DFT results

When tetragonal NaInSe<sub>2</sub> [I4<sub>1</sub>/amd] is calculated with r²SCAN+rVV10, the total moment μ<sub>tot</sub> is 0.00 μB per formula unit.
We ran LDA on tetragonal Pt<sub>4</sub>AuNi<sub>5</sub> [P4/mmm] and found that its total spin moment per formula unit is 3.29 μB.
When cubic Hf<sub>3</sub>Ni<sub>20</sub>Si<sub>6</sub> [Fm-3m] is calculated with r²SCAN, the total spin moment is 0.00 μB per formula unit.
We ran r²SCAN on Na3Li2RuO6 [C2/m] and found that its total magnetic moment per formula unit is 1.00 μB.
When tetragonal Fe<sub>5</sub>Co<sub>3</sub> [P4/mbm] is calculated with r²SCAN, the net magnetic moment is 19.18 μB per formula unit.
We ran r²SCAN+rVV10 on orthorhombic Li<sub>2</sub>CoCl<sub>4</sub> [Cmmm] (remark: other calculations of this phase find no net moment) and found that its total spin moment is 3.00 μB/formula unit.
We ran r²SCAN on Li3YMn2Zr2N6 [P3m1] and found that its magnetic moment is 0.00 μB per formula unit.
We ran HSE06 on B2 RhMn (remark: other calculations of this phase find no net moment) and found that its net magnetic moment is 5.0 μB/formula unit.
When tetragonal Ba<sub>2</sub>Mg<sub>4</sub>Zn<sub>3</sub>Al [P-4m2] is calculated with r²SCAN, the net moment m per formula unit is 0.55 μB.
We ran r²SCAN on ZrTaMnFe [F-43m] and found that its total spin moment per formula unit is 0.00 μB.
We ran r²SCANh on monoclinic CaCdB<sub>2</sub>O<sub>5</sub> [Pc] and found that its magnetic moment is 0.00 μB/formula unit.
We ran HSE06 on orthorhombic AgCoGaO<sub>3</sub> [Pmn2<sub>1</sub>] (remark: another spin order may be lower) and found that its net moment is 3.0 μB/formula unit.
When monoclinic AsSe<sub>2</sub> [C2] is calculated with r²SCAN, the total spin moment is 0.00 μB per formula unit.
We ran WC on orthorhombic CoPd<sub>5</sub> [Cmmm] and found that its magnetic moment is 3.75 μB/formula unit.
When monoclinic Rb<sub>4</sub>RuO<sub>4</sub> [C2/m] is calculated with WC (remark: other calculations of this phase find no net moment), the net magnetic moment is 2.00 μB per formula unit.
When chalcopyrite CuGaS2 [I-42d] is calculated with r²SCAN0, the net magnetic moment is 0.00 μB/formula unit.